Simulation summary

## monoclinic C10H8I2N2Zn [C2/c, No. 15]
r2SCAN+rVV10 results
mean Bader basin volume V_Bader of N: 13.7 Å3
mean Bader basin volume V_Bader of H: 6.6 Å3
mean Bader basin volume V_Bader of Zn: 14.3 Å3
mean Bader basin volume V_Bader of C: 10.7 Å3
mean Bader basin volume V_Bader of I: 55.3 Å3

## tetragonal Ca2SnO4 [I4/mmm, No. 139]
HSE06 results
remark: doubtful: it includes the strain energy of another functional's geometry
formation energy from the elements: -2.43 eV per atom